Simulation summary

Calculations on Zn4Se3S (space group R3m) with Boltzmann equation in r2SCAN+rVV10 yield an off-diagonal fraction κOD/κL at room temperature (BTE, r2SCAN) of 2.00 %, a max-to-min anisotropy ratio of the phonon thermal conductivity at room temperature from r²SCAN BTE calculations of 1.12, a lattice thermal conductivity along the least conductive direction at room temperature (BTE, r2SCAN) of 14.90 W/(m K), a mean relative phonon linewidth at room temperature (BTE, r2SCAN) of 1.40 % and an average κL at room temperature (BTE, r2SCAN) of 16.08 W/(m K). Calculations on rock-salt ScN (space group Fm-3m) with Boltzmann equation in r2SCAN yield an off-diagonal fraction κOD/κL at room temperature (BTE, r2SCAN) of 0.00 %, a max-to-min anisotropy ratio of the phonon thermal conductivity at room temperature from r²SCAN BTE calculations of 1.00, a lattice thermal conductivity along the least conductive direction at room temperature (BTE, r2SCAN) of 39.38 W/(m K), a mean relative phonon linewidth at room temperature (BTE, r2SCAN) of 1.30 % and an average κL (r2SCAN, 300 K) of 39.38 W/(m K). In the lab, ScN (Fm-3m) shows a thermal conductivity of 27.9 W/(m K) (cubic). With Boltzmann equation in r2SCAN, we obtain for ordered CdSe0.25S0.75 (space group Pmn21, no. 31) an off-diagonal fraction κOD/κL at room temperature (BTE, r2SCAN) of 1.75 %, a maximum-to-minimum directional phonon thermal conductivity ratio at room temperature from the r²SCAN functional of 1.17, a smallest principal value of the lattice thermal conductivity tensor at room temperature calculated with the r²SCAN functional of 7.63 W/(m K), a mean relative phonon linewidth at room temperature (r2SCAN) of 1.6 % and an average κL at room temperature (BTE, r2SCAN) of 8.19 W/(m K). Calculations on ordered Mg0.2Cd0.8S (space group I-4, no. 82) with Boltzmann equation in r2SCAN+rVV10 yield an off-diagonal fraction κOD/κL at room temperature (BTE, r2SCAN) of 1.43 %, a κL,max/κL,min (r2SCAN+vdW, 300 K) of 1.3, a vdW-corrected r2SCAN phonon thermal conductivity κph in the direction of poorest heat conduction at room temperature of 5.81 W/(m K), a mean relative phonon linewidth at room temperature (dispersion-corrected r2SCAN) of 1.2 % and an average κL at room temperature (BTE, r2SCAN) of 6.81 W/(m K).